Simulation summary

InAlP2 (space group P-4m2), +2% biaxial strain in the (001) plane | r²SCAN | lattice strain perpendicular to the (001) planes -2.148 %